DFT results

* Ca4Bi2O in I4/mmm: r2SCAN+rVV10 largest component of the Pockels tensor 0.00 pm/V, max. electro-optic FOM (n³r) 0.00 pm/V, maximum electro-optic figure of merit n³r/ε (ε along the field) 0.00 pm/V
* GeO2 in No. 33: r2SCAN powder SHG coefficient 1.10 pm/V, largest nonlinear optical coefficient d with fundamental and second harmonic polarised in the same direction 2.09 pm/V, Miller's delta 0.228 pm/V
* La6Cu2SiGeSe14 in P3, -2.4% uniaxial strain along [1-100]: LDA theoretical minimum direct band gap 1.387 eV
* Ag3InSr in No. 74: r2SCAN real part of the dielectric function at 633 nm -15, absorptive part ε_2 of the complex permittivity for 633 nm light 9.2
* C4H10CdCl4F6N2 in C2/c: r2SCAN+rVV10 average on-site force constant of N 952 N/m, average on-site force constant of H 240 N/m, average on-site force constant of Cd 96 N/m, average on-site force constant of C 844 N/m, average on-site force constant of Cl 54 N/m, average on-site force constant of F 277 N/m
* ordered Y2BiTe0.5Se0.5 in No. 10: r2SCAN+rVV10 shear modulus G 39.2 GPa, tensile modulus 98.4 GPa, Poisson's coefficient ν 0.26, density 7.09 g cm⁻³, bulk modulus of elasticity 67.1 GPa, A_U 1.6
* La4PdSn8 in No. 25: r2SCAN ρλ product along the least favorable axis 108 ×10⁻¹⁶ Ω m²
* Se2TeZn3 in No. 9, gap: own, wavelength: 589, thickness: 500: r2SCAN with independent particles and r2SCANh's gap, where absorption reaches 1 per μm optical absorption edge taken at α = 1 μm⁻¹ 2.37 eV
* AgCuOTe in No. 129: LDA (remark: doubtful) mean density of states in a window of roughly ±0.2 eV centred on E_F 0.627 states/eV per atom
* Bi2Te3 in No. 12, Bi-on-Te antisite defect, site 4i at 0.43 0 0.14: r2SCAN+rVV10 with HSE06 band edges (+/0) level relative to the valence band maximum 0.54 eV, (+/0) level's depth below the conduction band minimum 0.00 eV
* BiCdS2Cl in Pnma: r2SCAN E_f -0.81 eV per atom
* YAlS3 in Pnma, holes: HSE06 + SOC Seebeck coefficient (1e+18 cm⁻³ doping, 900 K) 680 μV K⁻¹, Seebeck coefficient (1e+19 cm⁻³ doping, 900 K) 482 μV K⁻¹, Seebeck coefficient (1e+20 cm⁻³ doping, 900 K) 290 μV K⁻¹, Seebeck coefficient (1e+21 cm⁻³ doping, 900 K) 127 μV K⁻¹